Hg1 I6 Ti1 V1 [P312, No. 149] / r2SCAN+U+rVV10 / net magnetic moment μ: 0.33 μB/atom
C₁₀H₇Br₃N₂O [P-1, No. 2] / r2SCAN+rVV10 shifted to the HSE06 gap / 589 nm refractive index along an indicatrix axis inclined at 19° to a: 1.73 / refractive index n at 36° from [010] (λ = 589 nm): 2.10 / refractive index at 589 nm at 48° to the c axis: 2.33
orthorhombic tritantalum pentanitride, substitutional Pm on the Ta site (Pm_Ta), site 4c at 0 0.2 0.25, in equilibrium with the phases into which the crystal would decompose / r2SCAN with HSE06 band edges / E_f(q = +2, E_F = E_VBM): 2.14 eV / E_f(q = +1, E_F = E_VBM): 2.96 eV / E_f(q = -2, E_F = E_VBM): 5.79 eV
Mo2O3 [R-3c] / r2SCAN+U / net magnetic moment μ: 0.00 μB/atom
Ga1 N1 Ta1 Ti1 [P-6m2, No. 187] / DFT (r2SCAN) / unscreened Drude plasma frequency ħω_p: 4.29 eV / minimum Drude plasma frequency over polarization directions: 2.48 eV / lowest-energy plasmon: 17.00 eV / fraction of incident sunlight absorbed by an opaque specimen: 44 % / visible light transmittance of a 10 nm film: 21 % / width of the photon-energy range with hyperbolic dispersion: 0.04 eV
AgInSe₂ (AISe) [R-3m, No. 166] / DFT-LDA (remark: doubtful: the average over energy may be far from the value at the Fermi level itself, and can even change the other way) / N(E) within ~0.4 eV of E_F: 0.366 states/eV per atom
C1 Fe1 Pd1 Y2 [P4/mmm, No. 123] / r2SCAN+SOC / palladium orbital moment m_orb for S ∥ c: 0.009 μ_B / orbital magnetic moment of palladium with spins along the a axis: 0.007 μ_B
Ta3PdN [Cmcm] / DFT (r2SCAN) / atomic volume: 14.6 Å³ per atom
Fe3Ni [R-3m], (02-21) surface, ending in Fe3Ni over Fe3Ni / DFT (r2SCAN) / local magnetic moment of the topmost Fe atoms: 3.04 μ_B / local magnetic moment of the topmost Ni atoms: 0.90 μ_B
Ag1 In3 Sc4 [P4/mmm, No. 123] / DFT (r2SCAN) / N_3d(E_F) of Sc in states/(eV·Sc atom): 0.92 / N_4d(E_F) of Ag in states/(eV·Ag atom): 0.078 / N_5s(E_F) of In in states/(eV·In atom): 0.026 / N_5p(E_F) of In in states/(eV·In atom): 0.19
Ag3 Au12 Sc1 [P4/mmm, No. 123] / DFT (r2SCAN) / atomic volume: 17.6 Å³ per atom
Mn1 Nb6 W5 [Immm, No. 71] / DFT (r2SCAN) / occupation n_4d per Nb atom: 4.3 / Nb 4d-band center vs. E_F (occupied states): -2.23 eV / occupation n_5d per W atom: 5.0 / W 5d-band center vs. E_F (occupied states): -2.09 eV / occupation n_3d per Mn atom: 5.6 / Mn 3d-band center vs. E_F (occupied states): -2.47 eV
Hf1 Ni1 Pd1 [I4mm, No. 107] / AM05 / enthalpy of formation: -0.60 eV/atom
Ga1 Rh2 [Pnma, No. 62] / DFT (r2SCAN) / ρλ product along the least favorable axis: 24.4 ×10⁻¹⁶ Ω m²
N1 Ti1 Zr2 [Immm, No. 71] / DFT (r2SCAN) / atomic volume: 16.9 Å³ per atom
Cu1 In1 Sn1 [C2/m, No. 12] / DFT (r2SCAN) / total DOS at the Fermi energy calculated with SOC: 0.37 per eV per atom
In10 S14 Sn1 [Pm, No. 6] / r2SCAN shifted to the HSE06 gap / long-wavelength refractive index: 2.76 / high-frequency dielectric constant ε_∞: 7.63 / optical constant n at 589 nm: 3.12 / optical birefringence (λ → ∞): 0.068 / birefringence at 589 nm: 0.141 / direct absorption edge (α = 1 μm⁻¹): 1.88 eV
Tl2Mg2Mo3O12 [P213] / hybrid DFT (HSE06) / calculated E_g (direct): 5.24 eV / calculated band-gap energy (incl. SOC): 4.97 eV / calculated lowest direct bandgap including spin-orbit interaction: 4.97 eV
Ho1 Pt2 Si2 [P4/nmm, No. 129] / DFT (r2SCAN) / total DOS at the Fermi energy calculated with SOC: 0.45 per eV per atom
K1 Se8 [I4/mmm, No. 139] / hybrid DFT (HSE06) / min. optical phonon freq. at Γ (imag. as negative): -197.7 1/cm
Sr3Co2WO9 [C2/m] / r2SCAN+U / VBM offset between the two spin channels: 0.32 eV / energy of the other spin channel's band edge above the conduction band minimum: 0.42 eV
Pt2 Se5 Te1 Ti1 [P3m1, No. 156] / rVV10 / N(E) within ~0.2 eV of E_F: 0.267 states/eV per atom
Al7P4Sb3 [R3] / DFT (PBEsol) / static relative permittivity: 12.3
pyrite-type MgSe₂, substitutional F on the Se site (F_Se) / DD-RSH-CAM (remark: further charges may be stable) / acceptor ionization energy (-/0): 0.99 eV / (-/0) thermodynamic transition level below the conduction band edge: 2.04 eV